According to r2SCAN+rVV10, the ordered Hg0.4Cd0.4Zn0.2Te(1 0 1) surface (space group C2) has a surface energy γ of 0.3 J m-2. According to DFT-r2SCAN, the AgPSe(0 1 0) surface (space group Pnma) (AgPSe-terminated, with AgPSe beneath) has a mean of the two principal surface stresses (tension positive) of 0.4 N/m. At the DFT-r2SCAN level, CaCu5-type LaCu5 shows an absorptive part of the interband relative permittivity at 0.5 eV of 82, an absorptive part of the interband relative permittivity at 0.75 eV of 68, an absorptive part of the interband relative permittivity at 1 eV of 37, an absorptive part of the interband relative permittivity at 1.25 eV of 22, an absorptive part of the interband relative permittivity at 1.5 eV of 15 and an absorptive part of the interband relative permittivity at 2 eV of 8.2. According to r2SCAN+rVV10, TiGeMoS4 (space group P321) has a theoretical density of 4.16 g/cm3, a decomposition energy (negative if stable) of 94 meV atom⁻¹, a cohesion energy of 4.88 eV atom⁻¹ and a Fermi-level density of states of 0.17 per eV per atom. According to DFT-r2SCAN, LaRh3Cu2 (space group P6/mmm) has a cell volume per atom of 17 Å³ per atom. At the DFT-r2SCAN level, Sr2NiPd4Sn3 (space group P-4m2) shows a formation energy from the elements of -0.6 eV atom⁻¹. According to DFT-PBEsol, Cd2SnSe3S (space group Cm) (+3.6% uniaxial deformation along [001]) has a m_e* of 0.14 m_e. According to r2SCAN+U, Sr2CoUO6 (space group P21/c) has a stiffness coefficient c11 of 198 GPa, a stiffness coefficient c12 of 93.1 GPa, a stiffness coefficient c13 of 100 GPa, a stiffness coefficient c22 of 181 GPa, a stiffness coefficient c23 of 92.7 GPa and a stiffness coefficient c33 of 188 GPa.